Simulation summary

Formula, Space group, Functional, Result
Sb, P4/mmm, r2SCAN+rVV10, unit cell volume 29.11 Å³; number of atoms in the cell 1
V2SSeTe2, P3m1, rVV10, unit cell volume 138.7 Å³; number of formula units Z 1
KBaHgSb, F-43m, DFT-r2SCAN, unit cell volume (16 atoms) 575.8 Å³
beta′-MoO3, -, r2SCAN+U, unit cell volume (Z = 8) 427.8 Å³